- Fe2AlB2 MAB phase(010), top layer Fe, then B and, on the other side, top layer Al, then Fe: r²SCAN mean surface excess energy per unit area 2.35 J m-2, directionally averaged mean tensile surface stress f 1.8 N/m
- Y5Al2Sb(110) (space group I4/mcm), top layer Y2Sb2, then 2 Y and, on the other side, top layer 2 Y, then Al: r²SCAN mean surface excess energy per unit area 1.15 J m-2, directionally averaged mean tensile surface stress f 1.3 N/m
- gamma2-Mn5Al8 (space group R3m), (02-21) surface, ending in Mn over 2 Al (out of 3 Al) and 2 Al and, on the other side, ending in Mn over Al (out of 3 Al) and 2 Mn: r²SCAN mean surface excess energy per unit area 1.62 J m-2, directionally averaged mean tensile surface stress f 1.1 N/m
- MgHfRhIr(111) (space group F-43m), top layer half a plane of Rh, then Mg and, on the other side, top layer half a plane of Rh, then Hf: r²SCAN mean surface excess energy per unit area 2.38 J m-2, directionally averaged mean tensile surface stress f 2.2 N/m